First-principles data

HISS run on Sb2InSn (P4/mmm) finished: unit cell volume = 112.1 Å³, number of atoms in the cell = 4